Computed values

[PBE0+SOC] GaAlInAs2Sb (space group Cm, #8): energy of mixing ΔE_mix (reference states: InGa2As2Sb and InAl2As2Sb, both in space group Cm) = 6.849 meV per atom